First-principles data

Crystal; Symmetry; Theory; Result
In6C3N2; #166; DFT-PBEsol; "unit cell volume (hexagonal axes, 33 atoms) 541.3 Å³; volume per atom 16.40 Å³"
Ti2WHfSi4; #6; DFT (r2SCAN); unit cell volume (8 atoms) 120.3 Å³